Ti₁₁MgO₂₀ (Pm); DFT-HSE06; magnitude of the largest Ti magnetic moment within atomic spheres: 0.68 Bohr magnetons
TaVP₃O₁₂ (R3c); DFT-HSE06; magnitude of the largest V magnetic moment within atomic spheres: 0.80 Bohr magnetons
Ni₂Ag₂O₅ (Fmmm); DFT-HSE06; magnitude of the largest Ni magnetic moment within atomic spheres: 0.89 Bohr magnetons; magnitude of the largest O magnetic moment within atomic spheres: 0.13 Bohr magnetons
CrSr₂O₃Br (P4/nmm); DFT-HSE06; magnitude of the largest Cr magnetic moment within atomic spheres: 2.31 Bohr magnetons
Ba3CeRu2O9 (P63/mmc); DFT-HSE06; magnitude of the largest Ru magnetic moment within atomic spheres: 0.97 Bohr magnetons
PtPdCuS₄ (Imma); DFT-HSE06; magnitude of the largest Pd magnetic moment within atomic spheres: 0.41 Bohr magnetons; magnitude of the largest S magnetic moment within atomic spheres: 0.13 Bohr magnetons
Fe₅VP₆O₂₄ (P1); DFT-HSE06; magnitude of the largest Fe magnetic moment within atomic spheres: 4.15 Bohr magnetons; magnitude of the largest V magnetic moment within atomic spheres: 0.79 Bohr magnetons
Fe₂CaSrO₅ (Pna2₁); DFT-HSE06; magnitude of the largest Fe magnetic moment within atomic spheres: 3.93 Bohr magnetons; magnitude of the largest O magnetic moment within atomic spheres: 0.13 Bohr magnetons
Ti₂Mn₃LiO₁₀ (P1); DFT-HSE06; magnitude of the largest Mn magnetic moment within atomic spheres: 3.30 Bohr magnetons
Mo₄PaO₁₂ (I4/mmm); DFT-HSE06; magnitude of the largest Mo magnetic moment within atomic spheres: 0.67 Bohr magnetons; magnitude of the largest Pa magnetic moment within atomic spheres: 0.14 Bohr magnetons
Hg₂AgRb₃F₉ (P-3m1); DFT-HSE06; magnitude of the largest Ag magnetic moment within atomic spheres: 0.52 Bohr magnetons
SnAlMg₃₀O₃₂ (P4/mmm); DFT-HSE06; magnitude of the largest Sn magnetic moment within atomic spheres: 0.12 Bohr magnetons